Simulation summary

amorphous Ho0.9Ca0.1O1.45/GaN / r2SCAN with hybrid band edges (remark: a learned potential made the glass; this method failed a lab check: barrier for electrons; 4f levels left out) / electron barrier 1.391 eV
S5 Sn2 Tl2 in C2/c / G0W0 from r2SCAN, before the exciton / theoretical band gap by G0W0, before the exciton 2.47 eV